Calculated properties

We ran r2SCAN+rVV10 on triclinic NaC3H2O3N3·H2O (space group #2) and found that its bulk over shear modulus is 2.34, its longitudinal sound speed is 4.97 km/s, its transverse sound speed is 2.59 km/s, its mean sound speed is 2.90 km/s, its Debye temperature is 409 K and its minimum lattice thermal conductivity is 1.3 W/(m K).
We ran r2SCAN meta-GGA on Na2SnO3 (space group C2/c) and found that its bulk over shear modulus is 1.52, its longitudinal sound speed is 6.00 km/s, its transverse sound speed is 3.55 km/s, its mean sound speed is 3.93 km/s, its Debye temperature is 512 K and its minimum lattice thermal conductivity is 1.4 W/(m K).
When cubic Mg23 Sb1 Y6 (space group #225) is calculated with r2SCAN meta-GGA (remark: metallic, and in good metals electrons carry most of the heat), the bulk over shear modulus is 2.12, the longitudinal sound speed is 5.16 km/s, the transverse sound speed is 2.77 km/s, the mean sound speed is 3.10 km/s, the Debye temperature is 317 K and the minimum lattice thermal conductivity is 0.70 W/(m K).
We ran r2SCAN meta-GGA on orthorhombic Mo1 Pt1 Rh1 V1 (space group #47) (remark: metallic, and in good metals electrons carry most of the heat) and found that its bulk over shear modulus is 1.84, its longitudinal sound speed is 6.08 km/s, its transverse sound speed is 3.41 km/s, its mean sound speed is 3.80 km/s, its Debye temperature is 467 K and its minimum lattice thermal conductivity is 1.2 W/(m K).
When Sr8RhPdAu2 (space group P2/m) is calculated with r2SCAN meta-GGA (remark: metallic, and in good metals electrons carry most of the heat), the bulk over shear modulus is 2.24, the longitudinal sound speed is 2.85 km/s, the transverse sound speed is 1.51 km/s, the mean sound speed is 1.68 km/s, the Debye temperature is 147 K and the minimum lattice thermal conductivity is 0.28 W/(m K).
When orthorhombic Al1 Co1 Ge1 (space group #62) is calculated with r2SCAN meta-GGA (remark: metallic, and in good metals electrons carry most of the heat), the bulk over shear modulus is 1.77, the longitudinal sound speed is 6.21 km/s, the transverse sound speed is 3.52 km/s, the mean sound speed is 3.92 km/s, the Debye temperature is 481 K and the minimum lattice thermal conductivity is 1.3 W/(m K).
When half-Heusler HoPtBi is calculated with r2SCAN meta-GGA (remark: metallic, and in good metals electrons carry most of the heat), the bulk over shear modulus is 2.13, the longitudinal sound speed is 3.59 km/s, the transverse sound speed is 1.93 km/s, the mean sound speed is 2.15 km/s, the Debye temperature is 220 K and the minimum lattice thermal conductivity is 0.49 W/(m K).
When monoclinic Li1 Mo1 O2 (space group #12) is calculated with r2SCAN+U, the bulk over shear modulus is 2.41, the longitudinal sound speed is 5.38 km/s, the transverse sound speed is 2.78 km/s, the mean sound speed is 3.12 km/s, the Debye temperature is 429 K and the minimum lattice thermal conductivity is 1.3 W/(m K).
When orthorhombic Al9 Ir3 Zr2 (space group #63) is calculated with r2SCAN meta-GGA (remark: metallic, and in good metals electrons carry most of the heat), the bulk over shear modulus is 1.46, the longitudinal sound speed is 6.37 km/s, the transverse sound speed is 3.81 km/s, the mean sound speed is 4.22 km/s, the Debye temperature is 501 K and the minimum lattice thermal conductivity is 1.2 W/(m K).
We ran r2SCAN meta-GGA on cubic Hf1 Rh3 (space group #221) (remark: metallic, and in good metals electrons carry most of the heat) and found that its bulk over shear modulus is 1.91, its longitudinal sound speed is 5.50 km/s, its transverse sound speed is 3.05 km/s, its mean sound speed is 3.40 km/s, its Debye temperature is 411 K and its minimum lattice thermal conductivity is 1.1 W/(m K). Measurements on it find a Debye temperature of 400 K (calorimetric, annealed 3 h at 1700 C).
When tetragonal Al2 Pt9 Ti1 (space group #123) is calculated with r2SCAN meta-GGA (remark: metallic, and in good metals electrons carry most of the heat), the bulk over shear modulus is 2.49, the longitudinal sound speed is 4.71 km/s, the transverse sound speed is 2.41 km/s, the mean sound speed is 2.70 km/s, the Debye temperature is 327 K and the minimum lattice thermal conductivity is 0.88 W/(m K).
When orthorhombic Ag4 Si4 Sr3 (space group #71) is calculated with r2SCAN meta-GGA (remark: metallic, and in good metals electrons carry most of the heat), the bulk over shear modulus is 1.96, the longitudinal sound speed is 4.48 km/s, the transverse sound speed is 2.47 km/s, the mean sound speed is 2.75 km/s, the Debye temperature is 289 K and the minimum lattice thermal conductivity is 0.65 W/(m K).
When tetragonal Cr1 Pd1 Rh6 (space group #123) is calculated with r2SCAN meta-GGA (remark: metallic, and in good metals electrons carry most of the heat), the bulk over shear modulus is 1.76, the longitudinal sound speed is 5.99 km/s, the transverse sound speed is 3.40 km/s, the mean sound speed is 3.78 km/s, the Debye temperature is 470 K and the minimum lattice thermal conductivity is 1.2 W/(m K).
When triclinic copper(II) hexafluorotitanate (space group #2) is calculated with r2SCAN meta-GGA, the bulk over shear modulus is 0.95, the longitudinal sound speed is 3.91 km/s, the transverse sound speed is 2.59 km/s, the mean sound speed is 2.83 km/s, the Debye temperature is 362 K and the minimum lattice thermal conductivity is 0.93 W/(m K).
When trigonal Au2 Ca3 P4 Zn2 (space group #164) is calculated with r2SCAN meta-GGA (remark: metallic, and in good metals electrons carry most of the heat), the bulk over shear modulus is 1.88, the longitudinal sound speed is 4.76 km/s, the transverse sound speed is 2.66 km/s, the mean sound speed is 2.96 km/s, the Debye temperature is 324 K and the minimum lattice thermal conductivity is 0.76 W/(m K).
We ran r2SCAN meta-GGA on tetragonal Al6 La1 Pd1 (space group #123) (remark: metallic, and in good metals electrons carry most of the heat) and found that its bulk over shear modulus is 1.71, its longitudinal sound speed is 6.09 km/s, its transverse sound speed is 3.49 km/s, its mean sound speed is 3.88 km/s, its Debye temperature is 429 K and its minimum lattice thermal conductivity is 1.0 W/(m K).